First-principles data

When trigonal TcVCl6 (P312, trigonal) (transition: Néel) is calculated with r2SCAN linear response, Monte Carlo, the linear-response Néel temperature T_N is 123 K. We ran PBE+U linear response, Monte Carlo on K2NiF4-type NiRb2F4 (transition: Néel) and found that its linear-response Néel temperature T_N is 73 K. Experimentally, it has a Néel temperature of 90 K. We ran r2SCAN linear response, Monte Carlo on orthorhombic Cu3Li3O4 (Cmmm, orthorhombic) and found that its linear-response Néel temperature T_N is 220 K. We ran r2SCAN linear response, Monte Carlo on tetragonal FeRbO2 (I-42d, tetragonal) and found that its linear-response Néel temperature T_N is 1024 K.